Mg2ZnAs2 (P-4m2)
functional: PBE
volume of the unit cell: 100.6 Å³
number of formula units Z: 1

Cs2AgYF6 (Fm-3m)
functional: r2SCAN
volume of the unit cell: 782.9 Å³
number of atoms in the cell: 40
volume per atom: 19.57 Å³

Y2Sc2Si2O (I4/mmm)
functional: r2SCAN
volume of the unit cell (14 atoms): 273.8 Å³

Nb5WPb2 (P4mm)
functional: r2SCAN
volume of the unit cell: 166.3 Å³
number of formula units Z: 1

VNbN2 (P321)
functional: MACE-MPA-0 (machine-learned potential)
volume of the unit cell: 126.4 Å³
number of formula units Z: 3

Mg2CdZnS4 (R3m)
functional: LDA
volume of the unit cell (hexagonal axes, 24 atoms): 410.7 Å³
volume per atom: 17.11 Å³

Pd13Se2 (P-1)
functional: r2SCAN
volume of the unit cell: 231.8 Å³
number of formula units Z: 1

CaHgAsCl (R-3m)
functional: SCAN+rVV10
volume of the unit cell (hexagonal axes): 591.3 Å³
number of atoms in the cell: 24

YNi2Ga3 (Cmcm)
functional: r2SCAN
volume of the unit cell (24 atoms): 377.3 Å³

Mg6Si2SO (C2/m)
functional: MACE-MPA-0 (machine-learned potential)
volume of the unit cell (20 atoms): 374.4 Å³

LuFe2C (P6222)
functional: PBE
volume of the unit cell (12 atoms): 149.9 Å³

LaYbS3 (Cmcm)
functional: r²SCAN+rVV10
volume of the unit cell (Z = 4): 472.4 Å³

Pt2Te3 (P21/m)
functional: r²SCAN+D4
volume of the unit cell: 236.0 Å³
number of atoms in the cell: 10

rutile SnO2 (P42/mnm)
functional: PBEsol
volume of the unit cell: 73.28 Å³
number of atoms in the cell: 6
volume per atom: 12.21 Å³

η-Mn3N2 (I4/mmm)
functional: r2SCAN
volume of the unit cell (Z = 2): 105.8 Å³

TiSnO4 (Pmma)
functional: r²SCAN+U
volume of the unit cell: 151.0 Å³
number of formula units Z: 2